DFT (r2SCAN) gives tetragonal Hf₂Zr₂O (hafnium zirconium oxide) [#123] a hafnium 5d density of states at the Fermi energy per eV per hafnium atom of 0.75, a zirconium 4d density of states at the Fermi energy per eV per zirconium atom of 0.60 and an oxygen 2p density of states at the Fermi energy per eV per oxygen atom of 0.029.